First-principles data

crystal, symmetry, theory, spectral width of the transparent region above the lowest plasmon frequency [eV], width of the spectral range with hyperbolic behavior [eV], chroma √(a*² + b*²), lightness in CIE L*a*b* colour space, a* (redness/greenness), color coordinate b*
In3SeS3, R3m, r2SCAN+rVV10, 0.90, 0.97, 12, 52, 3, -11